{"formula": "titanium vanadium silicide (TiVSi2)", "sg": "P4/mmm, No. 123", "xc": "GGA-PBEsol", "unit cell volume [Å³]": 60.00, "number of formula units Z": 1, "volume per atom [Å³]": 15.00}
{"formula": "scandium gallium aluminum oxide (Sc2GaAlO6)", "sg": "R3, No. 146", "xc": "RPBE", "cell volume (hexagonal axes) [Å³]": 328.0, "number of atoms in the cell": 30, "volume per atom [Å³]": 10.93}